First-principles data

Q: What does r2SCAN+U give for Ba<sub>2</sub>CoB<sub>6</sub>O<sub>12</sub> (No. 148)?
A: The bulk modulus is 70 GPa.

Q: What does r2SCAN+rVV10 give for C<sub>10</sub>H<sub>20</sub>MgO<sub>12</sub> (No. 2)?
A: The calculated least direct gap is 3.38 eV.

Task: estimate the HSE06 result for SrYNO (No. 123).
Answer: calculated band gap 1.56 eV

Q: What does HSE06 give for NbCu<sub>2</sub>Al<sub>3</sub> (No. 123)?
A: The calculated band gap is 0.00 eV.

Q: What does r2SCAN with HSE06 band edges give for Co on CdTe(001) (remark: this method failed a lab check: a barrier's change between two contacts on one III–V crystal; this method failed a lab check: a barrier's change between two nitrides or other such compounds on Si or Ge)?
A: The electron barrier is 0.91 eV and the hole barrier is 0.33 eV.
In the lab, Co on CdTe shows a Schottky barrier for electrons of 0.7 eV (single crystal, n-type, chemically etched (Br in methanol) surface, approximate, I-V).

Task: estimate the LDA result for Ti<sub>2</sub>VSi<sub>2</sub>Ge (No. 65).
Answer: density of states within about 0.2 eV of the Fermi level 0.646 states/eV per atom

Q: What does HSE06+SOC give for holes in the valence band of molybdenum tetraphosphide (No. 15)?
A: The highest power factor over relaxation time (with a coefficient of at least 100 microvolt per K, 900 K) is 18 ×10¹⁰ W/(m K² s).

Task: estimate the r2SCAN+rVV10 result for MnN2Se2 (C2/m).
Answer: nearest neighbours (N–N) 1.09 Å and nearest neighbours (Mn–Se) 2.48 Å

Q: What does r2SCAN give for CaGeP<sub>2</sub> (No. 15)?
A: The electron mass (at 13° from a) is 0.39 m_e, the electron mass (along b) is 0.48 m_e and the electron mass (at 13° from the normal to the ab plane) is 4.5 m_e.

Task: estimate the r2SCAN result for LuTaN<sub>2</sub>O (No. 46) (fixed LaTaN<sub>2</sub>O cell) (remark: without LO-TO splitting).
Answer: highest zone-center phonon 840 cm-1

Q: What does r2SCAN give for K3Dy2ErO6 (C2/m)?
A: The distance to the next valence band is 0.00 eV.

Task: estimate the r2SCAN result for Ba<sub>12</sub>Hf<sub>6</sub>Zr<sub>5</sub>TiO<sub>36</sub> (No. 164).
Answer: density 7.23 g/cm³, energy above competing phases 2 meV/atom and cohesive energy 6.91 eV/atom